Compound & Symmetry & Theory & Result \\
\hline
trigonal GeSi5 & P3m1, No. 156 & PET-OMat-S (machine-learned potential) & cell volume 250.7 Å³; number of formula units Z 2 \\
orthorhombic Sr2CuO3 & Immm, No. 71 & GGA-PBEsol & unit cell volume 170.2 Å³; number of formula units Z 2; volume per atom 14.18 Å³ \\
tetragonal CaGeTe2 & P4/mmm, No. 123 & vdW-DF-cx & cell volume 117.9 Å³; number of atoms in the cell 4 \\
rhombohedral Sc4Cu3In & R-3m, No. 166 & r²SCAN & cell volume V (hexagonal axes, Z = 3) 440.2 Å³ \\
hexagonal Ti3In3Al2 & P-62m, No. 189 & GGA-PBEsol & unit cell volume (Z = 1) 144.9 Å³ \\
orthorhombic TlOCl & Pmmn, No. 59 & HSE06+D3 & volume of the unit cell (6 atoms) 121.6 Å³ \\
orthorhombic AgAl3 & Pmmn, No. 59 & r²SCAN & unit cell volume (Z = 2) 129.4 Å³; volume per atom 16.18 Å³ \\
NbVB8 & C2/m & PET-MAD-S 1.6 (machine-learned potential) & volume of the conventional unit cell 167.2 Å³; number of formula units Z 2; volume per atom 8.361 Å³ \\
rhombohedral ZnCd3TeSe3 & R3m, No. 160 & PET-OMat-S (machine-learned potential) & unit cell volume (hexagonal axes) 714.1 Å³; number of formula units Z 3 \\
RbKO & F-43m & r²SCAN+rVV10 & cell volume V 276.7 Å³; number of atoms in the cell 12 \\
orthorhombic CuPdO2 & Pmna, No. 53 & r²SCAN & unit-cell volume (Z = 2) 92.48 Å³; volume per atom 11.56 Å³ \\
tetragonal USbAs & P4/nmm, No. 129 & GGA-PBE & unit cell volume (6 atoms) 143.9 Å³ \\
Li2AgSO4F & P-42m & r²SCAN & volume of the conventional unit cell (9 atoms) 106.4 Å³; volume per atom 11.82 Å³ \\
cubic W3Ru & Pm-3n, No. 223 & GGA-PBEsol & volume of the conventional unit cell 122.0 Å³; number of atoms in the cell 8; volume per atom 15.25 Å³ \\
trigonal Y2Mg3PdSb4 & P-3m1, No. 164 & r²SCAN+rVV10 & unit cell volume (20 atoms) 545.6 Å³ \\
trigonal Ca2Al2S5 & P-3m1, No. 164 & PBEsol+D3(BJ) & volume of the conventional unit cell (9 atoms) 191.2 Å³ \\
Fe2RuPb & Fm-3m & SevenNet-0 (machine-learned potential) & unit cell volume 244.1 Å³; number of formula units Z 4 \\
rhombohedral Hg4CdSeTe4 & R3m, No. 160 & r²SCAN+D3(BJ)-ATM & unit cell volume (hexagonal axes) 1013 Å³; number of formula units Z 3 \\
trigonal Zn5HgSe3Te3 & P3m1, No. 156 & GGA-PBEsol & volume of the unit cell (12 atoms) 312.8 Å³ \\
AlB2-type YB2 & P6/mmm & PET-OMAD-S (machine-learned potential) & unit cell volume (Z = 1) 35.49 Å³; volume per atom 11.83 Å³ \\
hexagonal ZrCo3B2 & P6/mmm, No. 191 & MACE-MPA-0 (machine-learned potential) & conventional cell volume (6 atoms) 61.69 Å³ \\
monoclinic Ag3PTe2S2 & Pc, No. 7 & r²SCAN & unit cell volume (16 atoms) 421.2 Å³ \\
rhombohedral LiNbSe3 & R-3, No. 148 & SCAN+rVV10 & unit cell volume (hexagonal axes, Z = 6) 667.2 Å³ \\
tetragonal Hf2Ir2PbBi & P-4m2, No. 115 & r²SCAN & volume of the conventional unit cell 132.2 Å³; number of atoms in the cell 6 \\
orthorhombic NiCo3Si8 & Cmmm, No. 65 & r²SCAN & unit-cell volume (24 atoms) 301.4 Å³ \\
tetragonal InZr3 & I4/mmm, No. 139 & HISS & unit cell volume 181.2 Å³; number of formula units Z 2 \\
Fe3Pd12Au & P4/mmm & r²SCAN & volume of the unit cell (Z = 1) 234.9 Å³ \\
orthorhombic BaCa2Pt & Cmcm, No. 63 & r²SCAN+rVV10 & cell volume (Z = 4) 552.8 Å³; volume per atom 34.55 Å³ \\
cubic Ba4Bi3SnO12 & Im-3m, No. 229 & r²SCAN & volume of the conventional unit cell (40 atoms) 641.2 Å³; volume per atom 16.03 Å³ \\
monoclinic K2HSeI & P2_1/m, No. 11 & LDA & volume of the conventional unit cell (Z = 2) 292.3 Å³ \\
orthorhombic TaCo2As3 & Pmn2_1, No. 31 & r²SCAN+rVV10 & conventional cell volume (48 atoms) 697.9 Å³; volume per atom 14.54 Å³ \\
monoclinic Li2PbO3 & C2/c, No. 15 & r²SCAN & conventional cell volume (24 atoms) 256.1 Å³; volume per atom 10.67 Å³ \\